Computed values

## Fe3CoBi4O12 (space group P1, No. 1)
r2SCAN+U results
mean atoms-in-molecules (AIM) charge on Bi: 1.95 e
mean atoms-in-molecules (AIM) charge on Co: 1.70 e
mean atoms-in-molecules (AIM) charge on Fe: 1.90 e
mean atoms-in-molecules (AIM) charge on O: -1.27 e

## As2Te3 (100) [C2/m] on BaCu4S3 (010) [Cmcm]
r2SCAN+rVV10 with HSE06 band edges results
VBO (As2Te3 relative to BaCu4S3): -0.27 eV
CBO (As2Te3 relative to BaCu4S3): -0.47 eV

## germanium(II) chloride (space group C2/c, No. 15)
r2SCAN+rVV10 results
conduction-band effective mass: 0.67 mₑ

## β-Mg3As2 (space group P-3m1)
DFT (r2SCAN) results
bulk-to-shear modulus ratio: 2.22
longitudinal speed of sound: 5.18 km s⁻¹
transverse acoustic velocity: 2.75 km s⁻¹
mean sound velocity v_m: 3.07 km s⁻¹
θ_D: 330 K
minimal lattice thermal conductivity (k_min): 0.78 W m⁻¹ K⁻¹

## YPd4Si (space group Cmmm)
DFT (r2SCAN) results
g(E_F): 0.44 per eV per atom

## Cs3HClF (space group P21/m)
r2SCAN+rVV10 results
unsigned quadrupole coupling constant (QCC) of Cl: 1.94 MHz
highest-frequency Cl NQR line: 1.08 MHz
electric field gradient V_zz at F: 0.63 ×10²¹ V/m²
(V_xx − V_yy)/V_zz at the F site: 0.43

## Bi2PbO6 (space group P42/mnm, No. 136)
DFT (r2SCAN) results
electric field gradient V_zz at Pb: 19.7 ×10²¹ V/m²
(V_xx − V_yy)/V_zz at the Pb site: 0.33
electric field gradient V_zz at Bi: 15.1 ×10²¹ V/m²
(V_xx − V_yy)/V_zz at the Bi site: 0.46
unsigned quadrupole coupling constant (QCC) of Bi: 154 MHz
highest-frequency Bi NQR line: 25.2 MHz

## LiLa2HO3 (space group Immm)
DFT (r2SCAN) results
frequency of the strongest IR mode: 180 cm⁻¹
integrated molar absorption coefficient of the strongest IR band: 1345 km/mol
total infrared intensity: 7983 km/mol
highest LO frequency of the IR-active modes: 1365 cm⁻¹

## ordered Ba0.5Sr0.5Cd0.5Hg1.5 (space group R3m, No. 160)
DFT (PBEsol) results
mean atomic volume: 27.8 A^3/atom

## SrCa2Ga2 (space group P4/mbm)
v2-sregTM results
remark: doubtful
density of states within about 0.2 eV of the Fermi energy: 0.623 states/eV per atom

## GaPd3Sr3 (space group C2/m, No. 12)
DFT (r2SCAN) results
palladium 4d occupation number per atom: 9.6
centroid of the occupied Pd 4d PDOS (E_F = 0): -2.81 eV
gallium 4s occupation number per atom: 1.5
centroid of the occupied Ga 4s PDOS (E_F = 0): -6.19 eV
gallium 4p occupation number per atom: 2.3
centroid of the occupied Ga 4p PDOS (E_F = 0): -2.52 eV

## MnNb2Ti (space group I4/mmm, No. 139)
DFT (r2SCAN) results
modulus of elasticity in shear: 51.2 GPa
Young's modulus E: 140 GPa
Poisson ratio: 0.37
density: 7.61 g/cm3
incompressibility K: 174 GPa
universal elastic anisotropy index: 1.2

## AgMg2GaSe4 (space group I-42m)
derived from AMSET without the carriers' screening of phonons (r2SCAN's bands fitted to HSE06's, with spin-orbit coupling), and from the phonons' Boltzmann equation (r2SCAN+rVV10) results
maximum n-type thermoelectric figure of merit at 900 K (κ_L scaled from 300 K): 0.51

## alpha-molybdenum ditelluride, Mo_i
hybrid DFT (HSE06) results
ZPL energy for hole capture by the 0 charge state: 0.77 eV
lattice relaxation energy for hole capture by the 0 charge state: 0.05 eV
free-to-bound emission peak (radiative hole capture, initial q = 0): 0.72 eV
free-to-bound emission linewidth at 300 K (hole capture in charge state 0): 0.12 eV

## potassium metaphosphate (space group P21/c, No. 14), N_O, site 4e at 0.16 0.04 0.14
r2SCAN with HSE06 band edges results
unpaired electron count at charge +1: 0.00
unpaired electron count at charge 0: 1
unpaired electron count at charge -1: 0.00

## SmCsO2 (space group P63/mmc, No. 194), p-type transport
hybrid DFT (HSE06) results
thermoelectric power (TEP) at 600 K with doping of 1e+18 per cubic centimetre: 813 μV/K
thermoelectric power (TEP) at 600 K with doping of 1e+19 per cubic centimetre: 615 μV/K
thermoelectric power (TEP) at 600 K with doping of 1e+20 per cubic centimetre: 420 μV/K
thermoelectric power (TEP) at 600 K with doping of 1e+21 per cubic centimetre: 243 μV/K